DFT results

PtCu5Al2 [Pbam] by r2SCAN → bare Drude plasma energy 6.22 eV, smallest principal Drude plasma energy ħω_p 5.88 eV, first (lowest) plasmon energy 18.27 eV, LSPR quality factor −ε′/ε″ (λ = 633 nm) 0.94, solar absorptance αs (opaque) 27 %, visible light transmittance of a 10 nm film 39 %
Mg8Ni [I4/mmm] by r2SCAN → bare Drude plasma energy 5.66 eV, smallest principal Drude plasma energy ħω_p 5.52 eV, first (lowest) plasmon energy 11.38 eV, LSPR quality factor −ε′/ε″ (λ = 633 nm) 1.2, solar absorptance αs (opaque) 21 %, visible light transmittance of a 10 nm film 17 %
ScZr2Ga6 [P6/mmm] by r2SCAN → bare Drude plasma energy 3.70 eV, smallest principal Drude plasma energy ħω_p 3.14 eV, first (lowest) plasmon energy 15.07 eV, solar absorptance αs (opaque) 46 %, visible light transmittance of a 10 nm film 21 %, hyperbolic bandwidth 0.00 eV
In3Sn [P4/mmm] by r2SCAN → bare Drude plasma energy 9.89 eV, smallest principal Drude plasma energy ħω_p 9.61 eV, first (lowest) plasmon energy 11.71 eV, LSPR quality factor −ε′/ε″ (λ = 633 nm) 2.0, solar absorptance αs (opaque) 11 %, visible light transmittance of a 10 nm film 13 %